DFT results

HSE06 run on CoRhTeO6 (P-31c) finished: calculated Eg (direct) = 0.68 eV
r2SCAN run on FrP2Ru2 (P4/nmm) finished: calculated VBM–CBM gap = 0.00 eV